DFT results

formula & symmetry & system & theory & remark & result \\
\hline
La5AgTe4 & Immm & - & r2SCAN+rVV10 & - & nearest neighbours (Ag–La) 3.12 Å; nearest neighbours (La–Te) 3.19 Å \\
ThRhSiH & P4/nmm & - & r²SCAN & - & interband ε2 (3 eV) 14; interband ε2 (5 eV) 10 \\
BaBiAlS4 & P21/m & - & r2SCAN+rVV10 & - & electron density of states mass 1.5 m_e; effective density of conduction states at 300 K 4.8e+19 per cm³; distance to the next conduction band 0.28 eV; hole mass 1.2 m_e; hole density of states mass 2.8 m_e; effective density of valence states at 300 K 1.2e+20 per cm³ \\
Zr2Ni2GaBi & I-42d & n-type carriers & HSE06 with spin–orbit coupling & - & highest power factor over relaxation time (300 K) 13 ×10¹⁰ W/(m K² s); highest power factor over relaxation time (600 K) 32 ×10¹⁰ W/(m K² s); highest power factor over relaxation time (900 K) 55 ×10¹⁰ W/(m K² s) \\
La2Y2Ge2N & I4/mmm & - & r²SCAN & - & elastic constant (C11) 172 GPa; elastic constant (C12) 41.1 GPa; elastic constant (C13) 39.4 GPa; elastic constant (C33) 136 GPa; elastic constant (C44) 33.0 GPa; elastic constant (C66) 68.5 GPa \\
cubic Pt(111) grown on cubic NiAl(111), fit 3 & - & - & r2SCAN+rVV10 & - & work of separation 4.26 J/m²; shortest distance across 2.32 Å; contact potential 1.51 eV \\
MgHg2Se3 & Imm2 & - & r2SCAN+rVV10 & - & volume 27.9 Å³/atom \\
RbFeTiS3 & Cmcm & - & r²SCAN & - & distance to the next valence band of its spin 0.01 eV \\
La3Ni13B2 & P6/mmm & - & r²SCAN & metallic, and in good metals electrons carry most of the heat & bulk over shear modulus 2.21; longitudinal sound speed 5.38 km/s; transverse sound speed 2.86 km/s; mean sound speed 3.19 km/s; Debye temperature 402 K; minimum lattice thermal conductivity 1.1 W/(m K) \\
Si2Te & Cmcm & sheet, 1 layer & r2SCAN+rVV10 & - & cleavage energy 0.33 J/m2 \\
NaMgHgSbTe & P3m1 & - & r2SCAN+rVV10 & - & volume 30.1 Å³/atom \\
Ag7ScF12 & R-3 & - & r²SCAN & - & states at the Fermi level per eV per atom of its element (Ag 4d) 0.50; states at the Fermi level per eV per atom of its element (Sc 3d) 0.013; states at the Fermi level per eV per atom of its element (F 2p) 0.12 \\